Simulation summary

At the DFT (r2SCAN) level, the (10-10) facet of hexagonal AlCoDy3S7 (space group P63) (terminated by a half-occupied layer of Co, with S, S, S, Dy, Dy, S, AlS, Dy, S, S, S, S, Dy, AlS, S, Dy, Dy, S, S, S and 2 Co beneath, from the bulk band edges) (remark: 4f levels left out) shows a surface ionization energy of 5.83 eV.